First-principles data

At the r2SCAN level, Li₂Mg₂RhPdZn₂ [P4̄m2] shows a spectral extent of optical hyperbolicity of 0.00 eV and an average interband ε₂ between 800 and 2500 nm of 28.
At the r2SCAN level, Ag8InGa2 [C2/m] shows a spectral extent of optical hyperbolicity of 0.00 eV and an average interband ε₂ between 800 and 2500 nm of 40.